Formula & Symmetry & Method & Result \\
\hline
AgCSc3 & No. 167 & r²SCAN & unscreened plasma energy of free electrons 2.17 eV; least unscreened plasma energy over polarisations 1.90 eV; lowest plasmon 13.21 eV; sunlight absorbed by an opaque piece 55 %; daylight through a 10 nm film 26 %; width of hyperbolic range 0.00 eV \\
AlPt4Si3 & No. 6 & r²SCAN & unscreened plasma energy of free electrons 4.40 eV; least unscreened plasma energy over polarisations 3.85 eV; lowest plasmon 19.83 eV; sunlight absorbed by an opaque piece 52 %; daylight through a 10 nm film 27 %; width of hyperbolic range 0.04 eV \\
Au2BaCaGa2 & No. 164 & r²SCAN & unscreened plasma energy of free electrons 4.41 eV; least unscreened plasma energy over polarisations 1.52 eV; lowest plasmon 3.28 eV; width of clear window above plasmon 0.00 eV; plasmonic quality −ε1/ε2 at 633 nm 0.22; sunlight absorbed by an opaque piece 40 % \\
Cu2Sb2Sr & No. 129 & r²SCAN & unscreened plasma energy of free electrons 4.71 eV; least unscreened plasma energy over polarisations 2.50 eV; lowest plasmon 13.47 eV; sunlight absorbed by an opaque piece 49 %; daylight through a 10 nm film 34 %; width of hyperbolic range 0.53 eV \\